Calculated properties

[DFT (r2SCAN)] Mg3Sc4Ru (P4/mmm): unit cell volume = 174.2 Å³, number of atoms in the cell = 8
[DFT-PBEsol] L12 Fe3Ge: unit cell volume = 45.99 Å³, number of formula units Z = 1
[DFT (r2SCAN)] ordered Al0.5Ga0.5P (P4/mmm): volume of the unit cell = 65.85 Å³, number of atoms in the cell = 4
[DFT-PBE] Ga5AlAs6 (P3m1): cell volume V (Z = 1) = 287.0 Å³
[DFT-PBEsol] Ag6InSb (Pmm2): unit cell volume (8 atoms) = 145.4 Å³
[rigid-ion Morse (force field)] Li2CaSiO4 (I-42m): volume of the unit cell (Z = 2) = 167.2 Å³, volume per atom = 10.45 Å³
[DFT (r2SCAN)] Ni5Li4Ga (P4/m): unit cell volume = 109.2 Å³, number of formula units Z = 1
[DFT (r2SCAN)] Hf3Cu4Ga4 (Immm): unit cell volume (22 atoms) = 338.4 Å³
[DFT-PBEsol] Ga2NSb (P3m1): unit cell volume (4 atoms) = 74.33 Å³
[mBEEF] Fe2CrCSn (P4/mmm): conventional cell volume = 61.06 Å³, number of atoms in the cell = 5
[MACE-MPA-0 (machine-learned potential)] NaBTiO4 (I-4): unit cell volume = 183.9 Å³, number of atoms in the cell = 14, volume per atom = 13.13 Å³
[DFT-PBEsol] GeSiC (Imm2): unit cell volume = 170.7 Å³, number of formula units Z = 4
[DFT (r2SCAN)] wurtzite GaP: conventional cell volume (Z = 2) = 80.89 Å³
[MACE-MPA-0 (machine-learned potential)] Sc4Sb3S (Cmmm): cell volume = 379.8 Å³, number of formula units Z = 2
[DFT-PBEsol] Nb3V2Cr (Cmmm): unit-cell volume = 179.6 Å³, number of atoms in the cell = 12
[hybrid DFT (HSE06)] DyCrO4 (I41/amd): volume of the unit cell = 314.2 Å³, number of atoms in the cell = 24, volume per atom = 13.09 Å³
[MACE-MPA-0 (machine-learned potential)] Ag2CoSnS4 (I-4): volume of the conventional unit cell = 365.6 Å³, number of formula units Z = 2
[DFT (r2SCAN)] Cs2CuHgF6 (I4/mmm): volume of the unit cell = 353.6 Å³, number of formula units Z = 2
[r2SCAN+U+rVV10] TlMnSnCl5 (C2/c): volume of the conventional unit cell = 966.7 Å³, number of atoms in the cell = 32
[DFT (r2SCAN)] Ti4Zn2N (Fd-3m): conventional cell volume = 1542 Å³, number of formula units Z = 16
[DFT (r2SCAN)] Ca2OCl2 (Cmmm): volume of the conventional unit cell = 208.1 Å³, number of formula units Z = 2
[DFT (r2SCAN)] Sc3WC3 (Cmcm): conventional cell volume = 394.8 Å³, number of formula units Z = 4
[DFT-PBEsol] MoCrGe2S2 (P2/m) (remark: not the ground state): conventional cell volume (6 atoms) = 102.5 Å³, volume per atom = 17.09 Å³
[DFT (LDA)] Ni2Cu2InSn (I4mm): volume of the conventional unit cell (Z = 2) = 168.5 Å³
[vdW-DF3-opt1] HfZr3Zn2Al6 (R3m): unit cell volume (hexagonal axes) = 607.6 Å³, number of formula units Z = 3
[hybrid DFT (HSE06)] Ga2Al4N5P (P3m1): unit cell volume = 144.2 Å³, number of formula units Z = 1
[DFT-PBE] Ta2AlB6 (P6/mmm): cell volume = 81.54 Å³, number of formula units Z = 1
[DFT-PBE] Y2Ir3Si5 (Ibam): unit cell volume (40 atoms) = 669.2 Å³
[MACE-MPA-0 (machine-learned potential)] Zn4P2BrCl (I-4): unit cell volume = 376.8 Å³, number of formula units Z = 2
[DFT (r2SCAN)] Pt3Cu5 (P4mm): unit cell volume (Z = 1) = 104.4 Å³, volume per atom = 13.05 Å³
[DFT (r2SCAN)] Mg5RhPt6 (Immm): cell volume (Z = 2) = 367.0 Å³
[GFN1-xTB (tight binding)] InGa2P2As (I-4m2): unit cell volume (Z = 2) = 283.8 Å³, volume per atom = 23.65 Å³